DFT results

Fm-3m Ar(111) on C2/c Ta2O5(100) by r²SCAN+rVV10 with HSE06 band edges → VBO (film relative to the substrate) -2.13 eV, CBO (film relative to the substrate) 3.60 eV
B2 MnRh, +2.4% (110) biaxial strain by CHGNet 0.3.0 (machine-learned potential) → lowest ω_opt(Γ) (< 0 if imaginary) 79.70 cm⁻¹
ScSnNbO6 (P42nm, No. 102) by r2SCAN → largest longitudinal piezoelectric stress constant 0.58 C/m2, longitudinal piezoelectric d constant maximised over direction 2.2 pC/N, highest piezoelectric d constant for shear deformation 4.3 pC/N, magnitude of dh 2.5 pC/N, maximum g33 over all directions 8.9 mV m/N, (k_t²)_max 0.4 %
Nb2IrRh (P4/mmm, No. 123), Hf_Nb, 1 of 16 replaced by PBEsol → density of states within about 0.4 eV of the Fermi energy 0.801 states/eV per atom
zirconium ditelluride (0001) covered by chromium tetraboride (001) by r²SCAN+rVV10 → work of interfacial separation 0.94 J m⁻², shortest interatomic distance across the interface 2.40 Å, contact potential difference Φ(film) − Φ(substrate) 0.00 eV
CsK3Cd2Pb2 (Pm, No. 6) by r²SCAN shifted to the HSE06 gap + spin-orbit coupling → refractive index at 52° from [001] at a wavelength of 589 nm 3.95, b-axis refractive index at 589 nm 3.51, 589 nm refractive index along an indicatrix axis inclined at 38° to a 2.47
Fe8Al3 (R-3m, No. 166), (01-18)-oriented surface by r2SCAN → surface energy σ 2.27 J m⁻²
CaTiTeO6 (P-31c, No. 163), n-type conduction by r²SCAN + spin-orbit coupling → S (900 K, doping 1e+18 cm⁻³) -700 uV/K, S (900 K, doping 1e+19 cm⁻³) -501 uV/K, S (900 K, doping 1e+20 cm⁻³) -304 uV/K, S (900 K, doping 1e+21 cm⁻³) -112 uV/K